Calculated properties

Fe2CoNi5 in Pmmm / LDA / net magnetization: 1.26 Bohr magnetons per atom
Pd3CuAs8 in R-3, compare: mixture / LDA / volume V calculated within the local density approximation (LDA): 17.26 A^3/atom / LDA formation energy: -0.260 eV per atom